Calculated properties

r2SCAN meta-GGA gives BaF₆Pd (R3̄m) a net moment of 0.00 μB/formula unit.
r2SCANh gives Cs₃I₇In₂ (I4/mmm) a net moment of 0.00 μB/formula unit.
r2SCAN meta-GGA gives As₄Fe₆Mg (P6̄m2) a net moment of 11.94 μB/formula unit.
r2SCAN+rVV10 gives Ga2SnO4Cl2 (C2/m) a net moment of 0.00 μB/formula unit.
r2SCAN+rVV10 gives HfMoNbS₆ (R3) (remark: not the ground state) a net moment of 2.80 μB/formula unit.
r2SCAN meta-GGA predicts that LiHgO (R-3m) has a net moment of 0.00 μB/formula unit.
HSE06 hybrid DFT gives NaO₆W₂ (P4/mmm) a net moment of 0.00 μB/formula unit.
r2SCAN meta-GGA gives Ni₃OPd (Pm3̄m) a net moment of 1.87 μB/formula unit.
r2SCAN meta-GGA predicts that C₂SSc₄ (R3̄m) (remark: the magnetic order is undecided) has a net moment of 0.37 μB/formula unit.
r2SCAN meta-GGA gives AlPt₂Sc (P6₃/mmc) a net moment of 0.00 μB/formula unit.
r2SCAN+U predicts that Fe₂GaGe₈Mg₁₁Mn₇O₄₀Rh (R3m) has a net moment of 0.00 μB/formula unit.
r2SCAN meta-GGA gives Al₃Mn₂Pa₃ (Cmcm) a net moment of 3.88 μB/formula unit.